First-principles data

r²SCAN predicts that diffusion of interstitial Cl in rocksalt magnesia (Fm-3m, cubic) (+1 charge state) has a barrier to long-range migration in three dimensions of 2.10 eV. RPA+ on r2SCAN's orbitals gives diffusion of interstitial N in zincblende zinc(II) selenide (neutral, unpaired electrons: 1) (remark: this method missed its lab check) an E_mig for diffusion in three dimensions of 1.26 eV. RPA+ on r2SCAN's orbitals predicts that diffusion of interstitial Br in 3C-carborundum (-1 charge state) (remark: The final single points moved r2SCAN's barrier by -0.14 eV, so it depends on the k-points, or on which electronic state a run finds; r2SCAN's gap at that k-point is only 0.42 eV in one structure, and the RPA is unsure at small gaps; this method missed its lab check) has an E_mig for diffusion in three dimensions of 1.21 eV. r²SCAN gives Au migration by the interstitial mechanism in InGaAs2 (ordered zinc-blende, charge +1) an E_mig (within the (0 0 1) plane) of 0.48 eV. r2SCAN+rVV10 on a learned potential's paths gives Pb vacancy diffusion in rocksalt lead sulphide (ion charge: 2, path: the easiest) a diffusion energy barrier of 1.80 eV. HSE06 predicts that diffusion of the Cu_{Zn}-V_{Zn} complex in zincblende zinc telluride (F-43m, cubic) (-2 charge state, unpaired electrons: 1) (remark: At the lowest form or the saddle a carrier is only weakly bound, and spreads over much of the supercell) has a barrier to long-range migration in three dimensions of 1.26 eV and an energy of the highest saddle point for an impurity jump of 0.88 eV. r²SCAN predicts that diffusion of the Sr_{Hf}-V_{Hf} complex in polar orthorhombic hafnium dioxide (Pca2_1, orthorhombic) (-6 charge state) has a [0 0 1] migration barrier of 2.81 eV, an energy of the highest saddle point for an impurity jump of 2.81 eV, an upper bound on the migration barrier in the (0 1 0) plane of 3.23 eV and an upper bound on the 3D migration barrier of 4.26 eV. r²SCAN predicts that diffusion of interstitial H in cuprite dicopper oxide (+1 charge state) (remark: this method missed its lab check) has an E_mig for diffusion in three dimensions of 0.25 eV.